Calculations on In2SnSe4 in #12 with r2SCAN+rVV10 yield a bulk over shear modulus of 2.21, a longitudinal sound speed of 3.58 km/s, a transverse sound speed of 1.90 km/s, a mean sound speed of 2.13 km/s, a Debye temperature of 211 K and a minimum lattice thermal conductivity of 0.46 W/(m K).

Calculations on SrPd4CuIn2 in #166 with r2SCAN yield a quadrupole coupling size (Cu) of 8.58 MHz, a highest NQR line (Cu) of 4.29 MHz, a field gradient Vzz (In) of 10.2 ×10²¹ V/m², a field gradient's asymmetry (In) of 0.00, a quadrupole coupling size (In) of 190 MHz and a highest NQR line (In) of 31.6 MHz.

With HSE06, we obtain for C13H18ClNO in P-1 a theoretical least direct gap of 4.69 eV and a theoretical band gap with spin-orbit coupling of 4.69 eV.

With r2SCAN, we obtain for the 193Ir nuclear gamma resonance (NGR) spectrum of Hf4Ir2Cu3 in #164 an isomer shift against Ir metal (Ir) of 2.52 mm/s.

Calculations on Sr3Ga10TiO20 in #12 with r2SCAN yield a hole mass (along b) of 1.7 m_e, a hole mass (at 31° from the normal to the ab plane) of 22 m_e and a hole mass (at 15° from [10−1]) of 42 m_e.

Calculations on AgPb(CO3)2 in #15 with r2SCAN yield a volume of 13 Å³/atom.

Calculations on Ca3Ga3TaSi2O14 in #150 with optB86b-vdW yield a bulk modulus of 108 GPa.

With r2SCAN+rVV10 with HSE06 band edges, we obtain for HgCdSeS in #160 a p type limit above valence band of -0.28 eV and a n type limit below conduction band of -0.61 eV.

With r2SCAN, we obtain for Cs3NaAg2F9 in #164 an electron density of states mass of 5.3 m_e, an effective density of conduction states at 300 K of 3.1e+20 per cm³, a distance to the next conduction band of its spin of 0.01 eV, a hole mass of 5.7 m_e, a hole density of states mass of 7.1 m_e and an effective density of valence states at 300 K of 4.8e+20 per cm³.

Calculations on amorphous (Ta2O5)0.639(HfO2)0.279(SiO2)0.082 with r2SCAN+rVV10 (remark: a learned potential made the glass) yield a density of 7.82 g/cm³.

With r2SCAN, we obtain for a neutral native boron interstitial (B(i)) in ZrMn2B2 in #139 (25-atom cell, from the pure elements) a defect formation energy of 1.5 eV.

With r2SCAN+rVV10, we obtain for a Li3PO4(100) (Pnma)/Ca4Bi2O(001) (I4/mmm) junction a work of separation of 0.833 J/m², a shortest distance across of 2.41 Å and an interface dipole of -1.28 eV.

With r2SCANh, we obtain for bixbyite In2O3 a static permittivity of 10.

With HSE06, we obtain for CoAlCl6 in #5 a theoretical least direct gap of 3.55 eV and a theoretical band gap with spin-orbit coupling of 3.39 eV.

Calculations on Mg4GeSi in #123 with r2SCAN yield a mean Bader charge (Mg) of 1.55 e, a mean Bader charge (Ge) of -3.08 e and a mean Bader charge (Si) of -3.13 e.

With r2SCAN, we obtain for the 119Sn nuclear gamma resonance (NGR) spectrum of BaAu3Sn in #129 an isomer shift against CaSnO3 or SnO2 (Sn) of 1.76 mm/s, a quadrupole splitting (Sn) of -0.40 mm/s, a field gradient Vzz (Sn) of 4.86 ×10²¹ V/m² and a field gradient's asymmetry (Sn) of 0.00.